DFT results

Compound; Symmetry; Functional; Result
Hg₃Zn₃SeTe₅; P3m1, trigonal; GGA-PBEsol; "unit cell volume 362.0 Å³; number of formula units Z 1"
Ba4SO3; P-43m; r²SCAN; unit-cell volume (Z = 1) 235.0 Å³
BaCuSi; P6₃/mmc, hexagonal; r²SCAN; "conventional cell volume 150.9 Å³; number of formula units Z 2"
Cs₂KAlCl₆; Fm-3m, cubic; GGA-PBEsol; "unit cell volume (Z = 4) 1175 Å³; volume per atom 29.38 Å³"
NbRu₄Al₃; Pmmm, orthorhombic; r²SCAN; cell volume (8 atoms) 111.5 Å³
ordered Cd₀.₅Zn₀.₅Se; P3m1, trigonal; GGA-PBEsol; "conventional cell volume 100.6 Å³; number of atoms in the cell 4"
Cs₂MoSCl₅; I4mm, tetragonal; r²SCAN+U+rVV10; "unit-cell volume 525.4 Å³; number of atoms in the cell 18"
VZrTaO₆; P4₂nm, tetragonal; r²SCAN; "cell volume V 209.9 Å³; number of atoms in the cell 18"